First-principles data

We ran optB88-vdW on Sr<sub>2</sub>CdBi<sub>2</sub> (space group Cmc2<sub>1</sub>) and found that its unit cell volume is 732.4 Å³, its number of atoms in the cell is 20 and its volume per atom is 36.62 Å³. We ran r2SCAN on Ag<sub>4</sub>InGa<sub>2</sub> (space group Cmmm) and found that its unit cell volume is 261.7 Å³ and its number of atoms in the cell is 14. We ran r2SCAN on YMgPt<sub>2</sub> (space group Fm-3m) and found that its unit cell volume (16 atoms) is 299.4 Å³. When MgLaSn<sub>2</sub> (space group P4/mmm) is calculated with r2SCAN, the unit cell volume is 108.1 Å³, the number of atoms in the cell is 4 and the volume per atom is 27.02 Å³. When In<sub>31</sub>IrTe<sub>16</sub>Se<sub>32</sub> (space group Cm) is calculated with r2SCAN+rVV10, the unit cell volume is 5338 Å³, the number of formula units Z is 2 and the volume per atom is 33.36 Å³. When Sc2Sn2O5 (space group R-3m) is calculated with r2SCAN+rVV10, the unit cell volume (hexagonal axes, Z = 3) is 365.6 Å³ and the volume per atom is 13.54 Å³. We ran PBEsol on RuAl<sub>2</sub> (space group Cmcm) and found that its unit cell volume (12 atoms) is 164.6 Å³ and its volume per atom is 13.72 Å³. We ran SevenNet-0 (machine-learned potential) on InNO<sub>3</sub> (space group R3m) (remark: doubtful: it relaxed to a cell whose proportions differ from the given one's by over 8%) and found that its unit cell volume (hexagonal axes) is 254.5 Å³, its number of formula units Z is 3 and its volume per atom is 16.97 Å³. We ran BEEF-vdW on AlTiNbO6 (space group Pc) and found that its unit cell volume is 193.9 Å³ and its number of formula units Z is 2. We ran PBEsol on Y5SiSe4 (space group I4/m) and found that its unit cell volume (Z = 2) is 466.4 Å³. When Sc<sub>3</sub>Se<sub>2</sub>S<sub>2</sub> (space group R-3m) is calculated with r2SCAN, the unit cell volume (hexagonal axes) is 458.6 Å³, the number of formula units Z is 3 and the volume per atom is 21.84 Å³. We ran MACE-MPA-0 (machine-learned potential) on Y<sub>2</sub>PN<sub>2</sub> (space group I4/mmm) and found that its unit cell volume is 176.9 Å³ and its number of formula units Z is 2.